## Rb3Na2I5 in Immm
AM05 results
volume of the unit cell: 854.7 Å³
number of formula units Z: 2

## Au2NiBa8 in C2/m, no. 12
DFT (r2SCAN) results
cell volume: 1061 Å³
number of formula units Z: 2
volume per atom: 48.24 Å³

## U2Pa5N12 in P-1, no. 2
DFT (PBE) results
volume of the unit cell: 275.3 Å³
number of atoms in the cell: 19
volume per atom: 14.49 Å³

## SrSiO3 in P212121, no. 19
DFT (r2SCAN) results
unit cell volume (Z = 4): 284.2 Å³

## InAuBaGe2 in I4mm, no. 107
hybrid DFT (HSE06) results
unit cell volume (Z = 2): 246.4 Å³

## MgTaN2 in P4/mmm
DFT (r2SCAN) results
volume of the unit cell (4 atoms): 40.54 Å³

## BiInSe2 in R-3m, no. 166
DFT (r2SCAN) results
cell volume (hexagonal axes, 12 atoms): 344.7 Å³

## TaSSe in P3m1
PBE+D3(BJ) results
unit cell volume: 237.2 Å³
number of formula units Z: 4

## RhYC in P42/mmc, no. 131
DFT (PBEsol) results
cell volume V (6 atoms): 95.93 Å³
volume per atom: 15.99 Å³

## InP in P42/mnm
DFT (PBEsol) results
unit cell volume: 214.4 Å³
number of atoms in the cell: 8
volume per atom: 26.80 Å³

## V3NiGe2Si2 in Pmm2
DFT (r2SCAN) results
unit cell volume (8 atoms): 106.6 Å³

## Mg3Rh in P63cm
DFT (r2SCAN) results
cell volume V: 442.6 Å³
number of formula units Z: 6
volume per atom: 18.44 Å³

## BaAlAuGa2 in Imm2
DFT (r2SCAN) results
unit cell volume (10 atoms): 225.9 Å³
volume per atom: 22.59 Å³

## Zr2MgH6 in R-3m, no. 166
DFT (PBE) results
cell volume (hexagonal axes): 244.4 Å³
number of formula units Z: 3
volume per atom: 9.050 Å³

## InMn in P6/mmm, no. 191
DFT (PBEsol) results
unit-cell volume (6 atoms): 113.1 Å³

## BaSrTi2O6 in Fm-3m
PBE0 results
unit cell volume: 488.0 Å³
number of atoms in the cell: 40
volume per atom: 12.20 Å³

## LaGa2 in P6/mmm
hybrid DFT (HSE06) results
volume of the unit cell (Z = 1): 71.96 Å³

## cubic BiLi3
DFT (PBEsol) results
unit-cell volume (16 atoms): 297.4 Å³

## wurtzite InAs in P63mc
DFT (PBEsol) results
cell volume: 112.2 Å³
number of atoms in the cell: 4
volume per atom: 28.05 Å³

## FeSrO2 in P4/mmm, no. 123
DFT (LDA) results
unit-cell volume: 48.78 Å³
number of formula units Z: 1

## SnFeLaBaO6 in Pc, no. 7
r2SCAN+rVV10 results
remark: not the ground state
volume of the unit cell: 262.0 Å³
number of formula units Z: 2

## UCu4O5 in I4/m, no. 87
r2SCAN+D4 results
volume of the unit cell (20 atoms): 233.1 Å³
volume per atom: 11.65 Å³

## MoY2O2 in I4/mmm, no. 139
hybrid DFT (HSE06) results
remark: not the ground state
cell volume (Z = 2): 188.3 Å³

## Cu2CaO3 in Cmmm, no. 65
r2SCAN+U results
volume of the conventional unit cell (12 atoms): 142.6 Å³